Calculated properties

Within r2SCAN+rVV10, MnOs2O8 (P-1) is found to have a cohesive energy with SOC of 5.10 eV/atom.

Within B3LYP, Cu2InGaTe2Se2 (Fmm2) is found to have a theoretical Eg of 0.8 eV.

CoAu5 (Cmmm) was studied in PET-OMat-S (machine-learned potential) (remark: not the ground state), where its volume equals 17 Å³/atom.

InAl4PAs4 (Imm2) was studied in r2SCAN, where its unit-cell parameter a equals 4.040 Å, its lattice parameter b equals 4.040 Å, its lattice parameter c equals 28.63 Å, its mass density equals 3.933 g/cm3 and its ⟨dNN⟩ equals 2.457 Å.

NiPdO2 (Pmmm) (temperature: 300) was studied in Boltzmann equation in PET-MAD, on a structure that the potential relaxed and DFT didn't, where its avg. phonon linewidth/frequency (300 K, BTE, ML potential) equals 0.40 %, its off-diagonal share of the lattice thermal conductivity at room temperature in an MLIP-based BTE calculation equals 0.05 %, its 4-phonon scattering normalised by total scattering for heat-transporting modes at room temperature (phonon Boltzmann equation, MLFF) equals 5.2 % and its phonon mean-free-path at a normalised accumulated thermal conductivity of 0.5 at room temperature (Peierls–Boltzmann equation, ML interatomic potential) equals 176.0 nm.

SnSiO3 (R-3) was studied in PBEsol, where its formation enthalpy equals -2.3 eV/atom.

Mg2ZnGa3 (Fmmm) was studied in r2SCAN, where its absorption cross section per unit volume of a small sphere in water from 400 to 700 nm equals 11 μm²/μm³ and its absorption cross section per unit volume of a small sphere in water from 700 to 1350 nm equals 2.8 μm²/μm³.

TiAgPtAl (I-4m2) was studied in r2SCAN, where its formation enthalpy equals -0.6 eV/atom.